crystal  symmetry  theory  V/N [A^3/atom]
Se3Te  #167  AM05+SOC  23.7
C2SiTi6  #174  PBEsol  12.5
Cr6O24P7  #11  r²SCAN+U  11.9
S6Sn2Ti  #12  rev-vdW-DF2  22.0